compound  space group  theory  result
dimolybdenum nitride  Pbcn  DFT-r2SCAN  unscreened Drude ħω_p 3.53 eV; smallest eigenvalue of the unscreened plasma frequency tensor 2.98 eV; plasmonic quality factor −ε_1/ε_2 at 633 nm 0.04; solar absorptance α_s (opaque) 37 %; fraction of daylight transmitted by a 10-nm-thick film 18 %; average interband ε₂ between 800 and 2500 nm 58
SrScMgPt₂  I4̄m2  DFT-r2SCAN  unscreened Drude ħω_p 3.73 eV; smallest eigenvalue of the unscreened plasma frequency tensor 3.27 eV; lowest plasmon frequency 8.16 eV; plasmonic quality factor −ε_1/ε_2 at 633 nm 0.11; solar absorptance α_s (opaque) 48 %; fraction of daylight transmitted by a 10-nm-thick film 37 %
InNbS₂  P6̄m2  DFT-r2SCAN  unscreened Drude ħω_p 2.33 eV; smallest eigenvalue of the unscreened plasma frequency tensor 2.12 eV; lowest plasmon frequency 19.51 eV; solar absorptance α_s (opaque) 56 %; fraction of daylight transmitted by a 10-nm-thick film 32 %; hyperbolic bandwidth 0.00 eV
La₂RhAgGa  P2₁/m  DFT-r2SCAN  unscreened Drude ħω_p 2.88 eV; smallest eigenvalue of the unscreened plasma frequency tensor 2.50 eV; lowest plasmon frequency 11.82 eV; plasmonic quality factor −ε_1/ε_2 at 633 nm 0.14; solar absorptance α_s (opaque) 41 %; fraction of daylight transmitted by a 10-nm-thick film 28 %
Hf2MnFe  P4/mmm  DFT-r2SCAN  unscreened Drude ħω_p 5.78 eV; smallest eigenvalue of the unscreened plasma frequency tensor 5.62 eV; lowest plasmon frequency 18.01 eV; solar absorptance α_s (opaque) 43 %; fraction of daylight transmitted by a 10-nm-thick film 39 %; hyperbolic bandwidth 0.00 eV
Tl₂PtI₅  Fmmm  r2SCAN+rVV10  unscreened Drude ħω_p 2.27 eV; smallest eigenvalue of the unscreened plasma frequency tensor 0.06 eV; lowest plasmon frequency 1.44 eV; interband threshold energy E_ib 1.34 eV; width of the transparent region above the plasmon frequency 0.00 eV; solar absorptance α_s (opaque) 72 %
ScZnIn₂  Ama2  DFT-r2SCAN  unscreened Drude ħω_p 4.34 eV; lowest plasmon frequency 12.46 eV; plasmonic quality factor −ε_1/ε_2 at 633 nm 0.28; solar absorptance α_s (opaque) 35 %; fraction of daylight transmitted by a 10-nm-thick film 17 %; hyperbolic bandwidth 0.00 eV
Ti₈PtAu₃  P4/mmm  DFT-r2SCAN  unscreened Drude ħω_p 3.55 eV; smallest eigenvalue of the unscreened plasma frequency tensor 2.20 eV; lowest plasmon frequency 12.82 eV; plasmonic quality factor −ε_1/ε_2 at 633 nm 0.10; solar absorptance α_s (opaque) 40 %; fraction of daylight transmitted by a 10-nm-thick film 17 %